Simulation summary

NaNdTi2O6 in P-1 was studied in r2SCAN, where its electronic permittivity equals 5.60, its lowest optical vibration equals 55 cm⁻¹, its highest vibration at Γ, with the longitudinal shift equals 871 cm⁻¹, its largest principal Born charge of Ti equals 8.14 e and its largest principal refractive index equals 2.39.
NaCaSbO4 in Pmc21 was studied in r2SCAN, where its electronic permittivity equals 3.35, its lowest optical vibration at Γ equals 96 cm⁻¹, its highest vibration at Γ, with the longitudinal shift equals 742 cm⁻¹, its lowest polar vibration equals 96 cm⁻¹ and its static birefringence equals 0.82.
Within r2SCAN, LiScSe2 in R-3m is found to have an electronic permittivity of 7.17.
Within r2SCAN, ThSe2 in P21/m is found to have an electronic permittivity of 7.35, a lowest optical vibration of 63 cm⁻¹, a highest vibration at Γ, with the longitudinal shift of 216 cm⁻¹, a total width of the hyperbolic ranges of 45 cm⁻¹ and a lowest polar vibration of 116 cm⁻¹.
Within r2SCAN, LiTlTe in F-43m is found to have an electronic permittivity of 13.80.
Within r2SCAN, BiSbTe3 in R3m is found to have an electronic permittivity of 29.68.
Li2ZrS3 in P-1 was studied in r2SCAN, where its electronic permittivity equals 7.14, its lowest optical vibration at Γ equals 51 cm⁻¹, its highest vibration at Γ, with the longitudinal shift equals 431 cm⁻¹ and its mean frequency of the polar vibrations equals 65 cm⁻¹.
Within r2SCAN, NaTe2O6 in C2/m is found to have an electronic permittivity of 5.14, a lowest optical vibration of 46 cm⁻¹, a highest vibration at Γ, with the longitudinal shift of 771 cm⁻¹ and a frequency of Na in step with its own copies of 136 cm⁻¹.
Within HSE06, BeCO3 in R-3c is found to have an electronic permittivity of 3.16, a lowest optical vibration at Γ of -252 cm⁻¹ and a highest vibration at Γ, with the longitudinal shift of 1679 cm⁻¹.
aragonite-type LaBO3 was studied in r2SCAN, where its electronic permittivity equals 3.58, its lowest optical vibration at Γ equals 102 cm⁻¹ and its highest vibration at Γ, with the longitudinal shift equals 1390 cm⁻¹.
Within r2SCAN, K7TaAs4 in Pmn21 is found to have an electronic permittivity of 5.22.
Within r2SCAN, Na3PO4 in Pnma is found to have an electronic permittivity of 2.16.